{"compound": "TlCuFeS2", "space_group": "Cc, #9", "method": "DFT (r2SCAN)", "net magnetization [μB/atom]": 0.0}
{"compound": "c-Si", "system": "external pressure of 1.5 GPa", "lab value": "Si (diamond structure, Fd-3m) at ambient pressure: band gap 1.12 eV", "method": "hybrid DFT (HSE06)", "theoretical bandgap [eV]": 1.1}
{"compound": "ScCo3Al2", "space_group": "P-3m1", "method": "DFT (PBE)", "cell volume per atom [Å3/atom]": 13}
{"compound": "Tl3PS4", "space_group": "R3m, #160", "lab value": "Tl3PS4 (K3PS4 type, Pnma): density 6.04 g/cm³ (X-ray density, X-ray diffraction)", "method": "DFT (r2SCAN)", "mass density [g/cm3]": 6.08, "cohesive energy [eV per atom]": 3.18}
{"compound": "NaFeF3", "space_group": "Cmcm", "method": "spin-polarised G₀W₀@HSE06", "E(lowest unoccupied d) − E_CBM (G₀W₀/HSE06) [eV]": 1.36}
{"compound": "CsLi2Bi", "space_group": "Pmmn, #59", "method": "HSEsol", "cell volume per atom [Å3/atom]": 32}
{"compound": "zincblende BN", "system": "uniaxial strain ∥ [110]: -2.4%", "method": "WC", "direction-averaged hole mass m_h (harmonic mean) [m_e]": 0.537}
{"compound": "CsCrTe", "space_group": "P4/nmm", "method": "r2SCAN+rVV10 fit to orders, Monte Carlo", "Néel temperature T_N from a fit to the energies of magnetic orderings [K]": 417}
{"compound": "GdCuAu", "space_group": "Pnma, #62", "method": "DFT (r2SCAN)", "cell volume per atom [Å3/atom]": 20}
{"compound": "Y2Sc3AlN6", "space_group": "Cm", "method": "AM05", "remark": "doubtful: the gap is so narrow that the bands may be inverted", "direction-averaged hole mass m_h (harmonic mean) [m_e]": 0.511}
{"compound": "ScNbN2", "space_group": "R-3m", "method": "DFT (r2SCAN)", "mass density [g/cm3]": 6.32, "formation energy ΔE_cp relative to the most competing phases [meV/atom]": 139, "cohesive energy [eV per atom]": 6.74, "electronic density of states at the Fermi level N(E_F) [per eV per atom]": 0.36}
{"compound": "Ca2NBr", "space_group": "R-3m, #166", "method": "HSE06 under pressure (with r2SCAN's cells and pressures)", "HSE06 volume deformation potential of the minimum direct band gap [eV]": 1.66}
{"compound": "Li4AuN", "space_group": "R-3m, #166", "method": "r2SCAN+rVV10", "mass density [g/cm3]": 5.08, "formation energy ΔE_cp relative to the most competing phases [meV/atom]": 84, "cohesive energy [eV per atom]": 2.90}
{"compound": "CuBTe2", "space_group": "I-42d", "system": "temperature: 300", "method": "Boltzmann equation in PET-OMAD (on a structure that the potential relaxed and DFT didn't)", "κ-weighted median phonon MFP (MLIP, BTE, 300 K) [nm]": 100.1}
{"compound": "TaAg3", "space_group": "Pm-3m, #221", "method": "DFT (PBEsol)", "DOS within ~0.2 eV of E_F [states/eV per atom]": 1.784, "average electron speed at the Fermi level [10⁵ m/s]": 2.214, "free-carrier plasma energy averaged over all directions [eV]": 4.448, "orientationally averaged ρλ figure of merit [10⁻¹⁶ Ω m²]": 7.346}
{"compound": "K2LiGaBi2", "space_group": "Ibam, #72", "method": "r2SCAN+rVV10, quasi-harmonic to first order", "r2SCAN-calculated average linear thermal expansivity at room temperature [ppm/K]": 26.0, "average Grüneisen parameter at room temperature (r2SCAN)": 1.26, "r2SCAN thermal pressure coefficient at room temperature [MPa/K]": 1.59}